Task: estimate the r2SCAN+U result for CuSe<sub>3</sub>O<sub>9</sub> (Cc).
Answer: T<sub>Curie</sub> 2.0 K, T<sub>ord</sub> (mean field) 3.5 K, Curie–Weiss temperature 3.5 K, spin wave (SW) bandwidth W<sub>SW</sub> 3.6 meV, spin-wave stiffness coefficient 6.7 meV Å² and exchange stiffness A 0.01 pJ/m

Q: What does r2SCAN+U give for NbVO4 (C2)?
A: The T<sub>Curie</sub> is 124 K, the T<sub>ord</sub> (mean field) is 205 K, the Curie–Weiss temperature is 205 K, the spin wave (SW) bandwidth W<sub>SW</sub> is 101 meV, the spin-wave stiffness coefficient is 97 meV Å² and the exchange stiffness A is 1.1 pJ/m.

Q: What does r2SCAN+U+rVV10 give for RbCrVI<sub>6</sub> (rubidium chromium vanadium iodide) (P312)?
A: The T<sub>Curie</sub> is 53 K, the T<sub>ord</sub> (mean field) is 136 K, the Curie–Weiss temperature is 136 K and the spin wave (SW) bandwidth W<sub>SW</sub> is 43 meV.

Task: estimate the r2SCAN result for AuRhF<sub>5</sub> (gold rhodium fluoride) (C2/c).
Answer: T<sub>Curie</sub> 64 K, T<sub>ord</sub> (mean field) 93 K, Curie–Weiss temperature 93 K, spin wave (SW) bandwidth W<sub>SW</sub> 77 meV, spin-wave stiffness coefficient 160 meV Å² and exchange stiffness A 0.61 pJ/m